Calculated properties

- Sc3PtAl3Ge2 (P-62m): r2SCAN meta-GGA absorption cross section per unit volume of a small sphere in water from 400 to 700 nm 12 μm²/μm³, absorption cross section per unit volume of a small sphere in water from 700 to 1350 nm 4.2 μm²/μm³
- PtSn4-type IrSn4: r2SCAN meta-GGA absorption cross section per unit volume of a small sphere in water from 400 to 700 nm 10 μm²/μm³, absorption cross section per unit volume of a small sphere in water from 700 to 1350 nm 4.2 μm²/μm³
- Zr4TiBi (C2/c): r2SCAN meta-GGA absorption cross section per unit volume of a small sphere in water from 400 to 700 nm 14 μm²/μm³, absorption cross section per unit volume of a small sphere in water from 700 to 1350 nm 4.5 μm²/μm³
- YGeS (I4/mmm): r2SCAN meta-GGA absorption cross section per unit volume of a small sphere in water from 400 to 700 nm 22 μm²/μm³, absorption cross section per unit volume of a small sphere in water from 700 to 1350 nm 4.4 μm²/μm³
- Y5Rh2Sb (I4/mcm): r2SCAN meta-GGA absorption cross section per unit volume of a small sphere in water from 400 to 700 nm 17 μm²/μm³, absorption cross section per unit volume of a small sphere in water from 700 to 1350 nm 6.5 μm²/μm³
- IrAgZn2 (P4/mmm): r2SCAN meta-GGA absorption cross section per unit volume of a small sphere in water from 400 to 700 nm 24 μm²/μm³, absorption cross section per unit volume of a small sphere in water from 700 to 1350 nm 5.6 μm²/μm³
- Ag5Ge (Cmmm): r2SCAN meta-GGA absorption cross section per unit volume of a small sphere in water from 400 to 700 nm 22 μm²/μm³, absorption cross section per unit volume of a small sphere in water from 700 to 1350 nm 3.1 μm²/μm³
- LaRh2GaSi (I4mm): r2SCAN meta-GGA absorption cross section per unit volume of a small sphere in water from 400 to 700 nm 18 μm²/μm³, absorption cross section per unit volume of a small sphere in water from 700 to 1350 nm 7.0 μm²/μm³
- Ca2PdGe3 (P6/mmm): r2SCAN meta-GGA absorption cross section per unit volume of a small sphere in water from 400 to 700 nm 11 μm²/μm³, absorption cross section per unit volume of a small sphere in water from 700 to 1350 nm 10 μm²/μm³
- Sc2Ru3Zn (R-3m): r2SCAN meta-GGA absorption cross section per unit volume of a small sphere in water from 400 to 700 nm 12 μm²/μm³, absorption cross section per unit volume of a small sphere in water from 700 to 1350 nm 3.7 μm²/μm³
- HfZrSi2 (Amm2): r2SCAN meta-GGA absorption cross section per unit volume of a small sphere in water from 400 to 700 nm 14 μm²/μm³, absorption cross section per unit volume of a small sphere in water from 700 to 1350 nm 5.4 μm²/μm³
- CaMgZn2Al (I-4m2): r2SCAN meta-GGA absorption cross section per unit volume of a small sphere in water from 400 to 700 nm 19 μm²/μm³, absorption cross section per unit volume of a small sphere in water from 700 to 1350 nm 5.4 μm²/μm³